DFT results

We ran r2SCAN+U on CaCo2O4 in Pnma and found that its volume is 9.3 Å³ per atom.